{"formula": "Pb3Pt2Sn5O20", "sg": "Cmmm", "xc": "HSEsol", "cell volume V (Z = 2) [Å³]": 719.4, "volume per atom [Å³]": 11.99}
{"formula": "Li2ZnGeTe4", "sg": "I-42m", "xc": "DFT-r2SCAN", "unit-cell volume (Z = 2) [Å³]": 472.2}
{"formula": "ZnAlNO", "sg": "Pca2_1", "xc": "DFT-r2SCAN", "unit cell volume [Å³]": 176.2, "number of formula units Z": 4}
{"formula": "Ni2GeSi", "sg": "P21", "xc": "vdW-DF", "remark": "doubtful: it relaxed to a cell whose proportions differ from the given one's by over 8%", "volume of the conventional unit cell [Å³]": 109.3, "number of atoms in the cell": 8}